As3La4Sb (Pmmm, #47)
functional: r²SCAN+rVV10
states at the Fermi level per eV per atom of its element (La 5d): 0.027
states at the Fermi level per eV per atom of its element (La 4f): 0.009
states at the Fermi level per eV per atom of its element (Sb 5s): 0.00
states at the Fermi level per eV per atom of its element (Sb 5p): 0.054
states at the Fermi level per eV per atom of its element (As 4s): 0.00
states at the Fermi level per eV per atom of its element (As 4p): 0.031

Sc8As4Se3 (C2/m)
functional: DFT-r2SCAN
states at the Fermi level per eV per atom of its element (Sc 3d): 0.78
states at the Fermi level per eV per atom of its element (As 4s): 0.002
states at the Fermi level per eV per atom of its element (As 4p): 0.065
states at the Fermi level per eV per atom of its element (Se 4p): 0.062

zinc-blende BiGa
functional: r²SCAN+rVV10
states at the Fermi level per eV per atom of its element (Ga 4s): 0.009
states at the Fermi level per eV per atom of its element (Ga 4p): 0.025
states at the Fermi level per eV per atom of its element (Bi 6s): 0.005
states at the Fermi level per eV per atom of its element (Bi 6p): 0.062

TaFeB2 (Pnma)
functional: DFT-r2SCAN
states at the Fermi level per eV per atom of its element (Ta 5d): 0.23
states at the Fermi level per eV per atom of its element (Fe 3d): 0.38
states at the Fermi level per eV per atom of its element (B 2p): 0.047

CoPd2Se4 (Imma, #74)
functional: DFT-r2SCAN
states at the Fermi level per eV per atom of its element (Co 3d): 0.44
states at the Fermi level per eV per atom of its element (Pd 4d): 0.35
states at the Fermi level per eV per atom of its element (Se 4p): 0.39

IrAu2Sn4 (C2/m)
functional: DFT-r2SCAN
states at the Fermi level per eV per atom of its element (Ir 5d): 0.44
states at the Fermi level per eV per atom of its element (Au 5d): 0.091
states at the Fermi level per eV per atom of its element (Sn 5s): 0.066
states at the Fermi level per eV per atom of its element (Sn 5p): 0.37

Rh3PdGe4 (Pm)
functional: DFT-r2SCAN
states at the Fermi level per eV per atom of its element (Rh 4d): 0.32
states at the Fermi level per eV per atom of its element (Pd 4d): 0.10
states at the Fermi level per eV per atom of its element (Ge 4s): 0.026
states at the Fermi level per eV per atom of its element (Ge 4p): 0.21

CeCdSn2 (P4/mmm)
functional: DFT-r2SCAN
states at the Fermi level per eV per atom of its element (Ce 5d): 0.51
states at the Fermi level per eV per atom of its element (Ce 4f): 1.05
states at the Fermi level per eV per atom of its element (Cd 4d): 0.008
states at the Fermi level per eV per atom of its element (Sn 5s): 0.048
states at the Fermi level per eV per atom of its element (Sn 5p): 0.34

La4SiTe2Se (P2/m)
functional: r²SCAN+rVV10
states at the Fermi level per eV per atom of its element (La 5d): 0.67
states at the Fermi level per eV per atom of its element (La 4f): 0.10
states at the Fermi level per eV per atom of its element (Si 3p): 0.12
states at the Fermi level per eV per atom of its element (Te 5s): 0.002
states at the Fermi level per eV per atom of its element (Te 5p): 0.077
states at the Fermi level per eV per atom of its element (Se 4p): 0.042

La5Rh2In (I4/mcm)
functional: DFT-r2SCAN
states at the Fermi level per eV per atom of its element (La 5d): 0.87
states at the Fermi level per eV per atom of its element (La 4f): 0.092
states at the Fermi level per eV per atom of its element (Rh 4d): 0.23
states at the Fermi level per eV per atom of its element (In 5s): 0.024
states at the Fermi level per eV per atom of its element (In 5p): 0.65

Ag4CaY3 (P4/mmm, #123)
functional: DFT-r2SCAN
states at the Fermi level per eV per atom of its element (Ca 3d): 0.42
states at the Fermi level per eV per atom of its element (Y 4d): 0.97
states at the Fermi level per eV per atom of its element (Ag 4d): 0.058

InRhSc (P-62m, #189)
functional: DFT-r2SCAN
states at the Fermi level per eV per atom of its element (Sc 3d): 0.70
states at the Fermi level per eV per atom of its element (Rh 4d): 0.44
states at the Fermi level per eV per atom of its element (In 5s): 0.029
states at the Fermi level per eV per atom of its element (In 5p): 0.57